Q: What does r2SCAN give for La3SbO3 [#12]?
A: The strongest Raman line is 265 cm-1, the strongest Raman line percent of area is 23, the strongest Raman line efficiency is 3400 ×10⁻⁹ per cm per sr, the total Raman efficiency is 15000 ×10⁻⁹ per cm per sr and the mean electronic permittivity is 8.02.